Computed values

Calculations on Tm4LuOsTe4 in Cm with r2SCAN+rVV10 yield a conventional cell volume (20 atoms) of 555.0 Å³ and a volume per atom of 27.75 Å³.

With r2SCAN50, we obtain for Ga2Al2NAs3 in P-4m2 a conventional cell volume (8 atoms) of 150.7 Å³.

With GGA-PBE, we obtain for half-Heusler LuPtSb in F-43m a conventional cell volume (Z = 4) of 280.2 Å³.

Calculations on chalcopyrite ZnSnN2 in I-42d with GGA-PBEsol yield a conventional cell volume (Z = 4) of 214.5 Å³.

With r2SCAN+rVV10, we obtain for BaSr2S3 in P-3m1 a conventional cell volume (Z = 1) of 173.8 Å³ and a volume per atom of 28.96 Å³.

Calculations on Hf2CoAs in P2_1/m with r²SCAN yield a conventional cell volume of 137.0 Å³ and a number of formula units Z of 2.

With SCAN, we obtain for wurtzite SiGe a conventional cell volume of 85.08 Å³ and a number of formula units Z of 2.

With r²SCAN, we obtain for K2MgCdBr6 in P2_1/m a conventional cell volume of 590.8 Å³, a number of formula units Z of 2 and a volume per atom of 29.54 Å³.

Calculations on Cs2NaZnF6 in Fm-3m with GGA-PBEsol yield a conventional cell volume of 654.2 Å³ and a number of atoms in the cell of 40.

Calculations on Mo6CuPt in Pm-3 with GGA-PBEsol yield a conventional cell volume of 118.6 Å³, a number of atoms in the cell of 8 and a volume per atom of 14.83 Å³.

Calculations on TiCo2Ni in P4/mmm with EAM (force field) yield a conventional cell volume (Z = 1) of 49.98 Å³.

With HSE06+D3, we obtain for K2TeSe in Pnma a conventional cell volume of 508.0 Å³, a number of formula units Z of 4 and a volume per atom of 31.75 Å³.

With r2SCAN+SOC, we obtain for Y2Se2Te in Immm a conventional cell volume of 322.4 Å³ and a number of atoms in the cell of 10.

Calculations on Zr2Ni3Zn9 in C2/c with r²SCAN yield a conventional cell volume of 799.1 Å³ and a number of atoms in the cell of 56.

With r²SCAN, we obtain for Zr3Ta5V16 in P3m1 a conventional cell volume (24 atoms) of 370.8 Å³.

Calculations on ZrSnSe4 in Imm2 with r2SCAN+rVV10 yield a conventional cell volume (Z = 2) of 317.9 Å³.